Simulation summary

LiScO2 [No. 141] (wavelength: 589) was studied in hybrid DFT (HSE06), where its real part of the complex refractive index at 589 nm from HSE06 bands equals 1.90 and its double refraction at 589 nm calculated from HSE06 hybrid-functional bands equals 0.011.